{"formula": "trigonal KPbSnH", "sg": "P3m1", "xc": "HSE06", "calculated least direct gap [eV]": 0.49}
{"formula": "orthorhombic HfTiCl₄", "sg": "Pmn2₁", "xc": "HSE06", "calculated least direct gap [eV]": 1.07}